First-principles data

Ba2Ag8Se7 [Pmn2_1, orthorhombic] was studied in r2SCAN + SOC, where its spin-splitting energy ΔE (VB) equals 0.00 meV, its valence-band spin-splitting constant equals 0.06 eV Å and its conduction band spin-splitting energy equals 0.00 meV.